Simulation summary

[SevenNet-0 (machine-learned potential)] Mg5Se2Te3 [#12], Hg atom occupying a Mg lattice site (Hg_Mg) (site 3 of 3), substituted fraction x = 1/15: substitutional energy = 1.98 eV
[DFT-PBEsol] fluorite-type platinum dialuminide, +1.6% (110) biaxial strain: DOS near E_F (about ±0.2 eV) = 0.395 states/eV per atom, mean magnitude of the group velocity on the Fermi surface = 9.789 10⁵ m/s, direction-averaged Drude plasma frequency = 7.954 eV, direction-averaged ρλ = 8.194 10⁻¹⁶ Ω m², energy relative to the unstrained structure = 4.731 meV per atom, average of the two in-plane principal stresses (tension taken as positive) = 2.418 GPa
[RPBE] (02-21)-oriented Rh3Se8 surface [#148]: E_ad of H using RPBE = -0.40 eV, E_ad of S using RPBE = -0.56 eV, RPBE adsorption energy difference E_ads(H) − E_ads(S) = 0.16 eV
[optB88-vdW] MoSTe, sheet, two layers, turned 180°, S over Te: interlayer binding energy of the bilayer = 0.299 J m⁻²
[DFT-PBE] KB5C [#129]: crystal density = 2.47 g/cm^3, cohesive energy per atom = 5.85 eV per atom
[r²SCAN+U] LiCuMnTeO6 [#1]: calculated band gap = 0.75 eV
[DFT-PBEsol] CoCuAl2 [Fm-3m]: C44 = 120.4 GPa, direction-averaged Drude plasma frequency = 6.204 eV, direction-averaged ρλ = 7.895 10⁻¹⁶ Ω m², polycrystalline Poisson's ratio ν (Hill average) = 0.310, longitudinal acoustic velocity (polycrystalline average) = 6.475 km/s, transverse sound velocity v_t of the polycrystalline aggregate = 3.395 km/s
[DFT-r2SCAN] HfNb4MoSn2 [#115]: crystal density = 9.81 g/cm^3, cohesive energy per atom = 5.73 eV per atom, DOS(E_F) = 1.31 per eV per atom